First-principles data

According to HSE, the (Ca_Hf–Nb_Hf) defect complex in monoclinic HfO₂ in P2₁/c, no. 14 (remark: the host may rearrange around Ca_Hf–Nb_Hf(+1)) has a net spin moment (charge +1) of 0 μB.
According to HSE, the (Au_Si–Bi_Si) defect complex in diamond cubic Si in Fd-3m, no. 227 has a net spin moment (charge -1) of 1 μB.